[r2SCAN+U] Ca2CoScO6 in P21/c: energy above hull = 99 meV/atom, density = 4.17 g/cm³
[r2SCAN+U] Cs2NpF6 in P-3m1: energy above hull = 0.0 meV/atom, density = 5.46 g/cm³
[r2SCAN+rVV10] SrCa2Po3 in Immm: energy above hull = 9 meV/atom, cohesive energy = 3.95 eV/atom, density = 6.10 g/cm³, formation energy with spin-orbit coupling = -1.555 eV/atom
[r2SCAN] melilite-type Eu2MgSi2O7: energy above hull = 0.0 meV/atom, cohesive energy = 6.13 eV/atom, density = 5.00 g/cm³
[r2SCAN+rVV10] CsNaLiAs in P2_1/m: energy above hull = 22 meV/atom, cohesive energy = 2.25 eV/atom, density = 3.34 g/cm³
[r2SCAN+rVV10] FrCaPS4 in P2_1/m: energy above hull = 0.0 meV/atom, density = 3.67 g/cm³, formation energy with spin-orbit coupling = -1.350 eV/atom
[r2SCAN] CsIrO4 in I4_1/a: energy above hull = 94 meV/atom, cohesive energy = 4.12 eV/atom, density = 5.01 g/cm³, formation energy with spin-orbit coupling = -0.936 eV/atom
[r2SCAN] Ca5Al2As6 in Pbam: energy above hull = 2 meV/atom, cohesive energy = 3.87 eV/atom, density = 3.76 g/cm³
[r2SCAN+U] β-LiVO(PO4): energy above hull = 0.0 meV/atom, density = 3.35 g/cm³
[r2SCAN] CsN3S2O4 in P2_1/c: energy above hull = 306 meV/atom, cohesive energy = 4.00 eV/atom, density = 2.72 g/cm³
[r2SCAN] stannite Ag2ZnSnS4: energy above hull = 20 meV/atom, cohesive energy = 3.27 eV/atom, density = 4.78 g/cm³, formation energy with spin-orbit coupling = -0.476 eV/atom [lab value: Ag2ZnSnS4 (pirquitasite, I-4): density = 4.822 g/cm³ (X-ray density, natural mineral)]
[r2SCAN+rVV10] K3CeY3Te8 in R-3m: energy above hull = 52 meV/atom, cohesive energy = 4.26 eV/atom, density = 4.61 g/cm³, formation energy with spin-orbit coupling = -1.581 eV/atom
[r2SCAN+rVV10] C20H14CuN10O14S4 in P-1: energy above hull = 548 meV/atom, cohesive energy = 4.71 eV/atom, density = 1.90 g/cm³
[r2SCAN+rVV10] SiAs2 in Pnma: energy above hull = 87 meV/atom, cohesive energy = 3.66 eV/atom, density = 4.20 g/cm³ [lab value: SiAs2 (Pbam): density = 4.3 g/cm³]
[r2SCAN] Sr4ZnAl in P4/mmm: energy above hull = 38 meV/atom, cohesive energy = 2.16 eV/atom, density = 3.21 g/cm³
[r2SCAN] LiPt(SO4)2 in C2/m: energy above hull = 38 meV/atom, cohesive energy = 4.29 eV/atom, density = 4.69 g/cm³, formation energy with spin-orbit coupling = -1.302 eV/atom